{"formula": "CaSn", "sg": "Cmcm", "xc": "PBE", "cell volume [Å³]": 246.7, "number of formula units Z": 4}
{"formula": "CdGa2Se4", "sg": "Aem2", "xc": "PET-OMat-S (machine-learned potential)", "cell volume (28 atoms) [Å³]": 758.0}
{"formula": "KRuO3", "sg": "P21/c", "xc": "PBEsol", "remark": "doubtful: the cell isn't fully relaxed", "cell volume (Z = 4) [Å³]": 392.6}
{"formula": "RbAsH2", "sg": "Imm2", "xc": "PBEsol", "cell volume (8 atoms) [Å³]": 187.7}
{"formula": "rock-salt SnAs", "sg": "Fm-3m", "xc": "PBEsol", "cell volume [Å³]": 187.0, "number of atoms in the cell": 8, "volume per atom [Å³]": 23.38}
{"formula": "PbCl2", "sg": "Fm-3m", "xc": "PET-OMAD-S (machine-learned potential)", "cell volume [Å³]": 332.1, "number of formula units Z": 4}
{"formula": "FePtNi3", "sg": "Imm2", "xc": "PET-OMat-S (machine-learned potential)", "cell volume (10 atoms) [Å³]": 120.6, "volume per atom [Å³]": 12.06}
{"formula": "Sc3AlN4", "sg": "P2/m", "xc": "r2SCAN", "cell volume [Å³]": 171.9, "number of formula units Z": 2}
{"formula": "Al2Ga2TeSSe4", "sg": "Pm", "xc": "r2SCAN+D3(BJ)", "cell volume [Å³]": 233.0, "number of atoms in the cell": 10}
{"formula": "Y3PdAl3Si2", "sg": "P-62m", "xc": "r2SCAN", "cell volume (9 atoms) [Å³]": 174.4, "volume per atom [Å³]": 19.37}
{"formula": "Lu4Al3GaC4", "sg": "Cm", "xc": "HSE06", "cell volume [Å³]": 369.8, "number of formula units Z": 2, "volume per atom [Å³]": 15.41}
{"formula": "HgBe3S2Se2", "sg": "Pmm2", "xc": "HSE06", "cell volume [Å³]": 145.3, "number of formula units Z": 1}
{"formula": "HBr phase III", "sg": "Cmc2_1", "xc": "r2SCAN", "cell volume [Å³]": 190.4, "number of formula units Z": 4}
{"formula": "Zr2V2SiGe", "sg": "I4mm", "xc": "PBEsol", "cell volume (12 atoms) [Å³]": 194.8, "volume per atom [Å³]": 16.24}
{"formula": "BaYIn2", "sg": "P4/mmm", "xc": "HSE06", "cell volume [Å³]": 128.1, "number of atoms in the cell": 4}
{"formula": "YPt3Si2", "sg": "P6/mmm", "xc": "r2SCAN", "cell volume (6 atoms) [Å³]": 101.2}